DFT results

We ran PET-OMat-S (machine-learned potential) on InGaAs2 (Fd-3m) and found that its cell volume V is 1383 Å³ and its number of formula units Z is 16.

We ran r2SCAN meta-GGA on Ti4VBi2 (I4/mcm) and found that its unit cell volume is 574.3 Å³ and its number of formula units Z is 4.

When AgAlS2 (P3m1) is calculated with r2SCAN meta-GGA, the cell volume (Z = 1) is 73.40 Å³.

When Y5NiAu4 (P4/mmm) is calculated with DFT (PBEsol), the unit cell volume is 216.6 Å³ and the number of atoms in the cell is 10.

When rhombohedral zinc silicon nitride (ZnSiN2) (R3m, #160) is calculated with DFT (PBEsol), the unit cell volume (hexagonal axes, 12 atoms) is 125.1 Å³.

When orthorhombic GeHf2 (Pnma, #62) is calculated with r2SCAN meta-GGA, the unit cell volume (12 atoms) is 234.7 Å³.

When orthorhombic CN2Ta3 (Amm2, #38) is calculated with DFT (PBEsol), the unit cell volume (24 atoms) is 274.9 Å³.

We ran DFT (PBEsol) on hexagonal SSeTlY (P-6m2, #187) and found that its volume of the conventional unit cell is 210.8 Å³ and its number of formula units Z is 2.

We ran r2SCAN meta-GGA on monoclinic Ag2CuSr8 (Cm, #8) and found that its unit cell volume (Z = 2) is 928.0 Å³.

When wurtzite boron phosphide is calculated with r2SCAN meta-GGA, the unit cell volume (4 atoms) is 46.55 Å³.

We ran DFT (PBEsol) on monoclinic Ga2NP (Cm, #8) and found that its unit cell volume (24 atoms) is 367.4 Å³ and its volume per atom is 15.31 Å³.

We ran r2SCAN+SOC on trigonal Ag3In2 (P-3m1, #164) and found that its conventional cell volume (5 atoms) is 105.2 Å³.

We ran rVV10 on triclinic C7H7NO3Se (P-1, #2) and found that its cell volume V is 382.2 Å³, its number of atoms in the cell is 38 and its volume per atom is 10.06 Å³.

When luzonite-type Ga3InP4 is calculated with GFN1-xTB (tight binding), the conventional cell volume is 185.1 Å³ and the number of formula units Z is 1.

We ran PBE+U on tetragonal EuIr4P4 (P4_2/nmc, #137) and found that its unit cell volume (18 atoms) is 290.9 Å³.

We ran r2SCAN meta-GGA on PtSnTe (P213) and found that its unit-cell volume is 280.3 Å³ and its number of formula units Z is 4.